{"compound": "Co₅Ta₄As₅", "space_group": "I4̄", "system": "C-on-As substitution, Wyckoff site 8g, x = 0.09, y = 0.21, z = 0.75", "method": "r²SCAN with HSE06 band edges", "(1+/0) donor level above the valence band [eV]": 0.56, "(1+/0) donor level below the conduction band [eV]": 1.32, "(0/1-) acceptor level above the valence band [eV]": 1.09, "(0/1-) acceptor level below the conduction band [eV]": 0.79}
{"compound": "BaZn2(AsO4)2", "space_group": "P21/c", "system": "K on Ba's site", "method": "HSE06", "remark": "further charges may be stable", "(1+/1-) transition level above the valence band [eV]": 0.80, "(1+/1-) transition level below the conduction band [eV]": 4.39}
{"compound": "BaTe", "space_group": "P6₃/mmc", "system": "Sm-on-Ba substitution", "method": "HSE06", "remark": "further charges may be stable; 4f levels left out", "(1+/0) donor level above the valence band [eV]": 1.83, "(1+/0) donor level below the conduction band [eV]": 0.18}
{"compound": "Hg₃Cu₆As₄S₁₂", "space_group": "R3", "system": "Li-on-Hg substitution", "method": "HSE06", "(0/1-) acceptor level above the valence band [eV]": 0.04, "(0/1-) acceptor level below the conduction band [eV]": 1.21}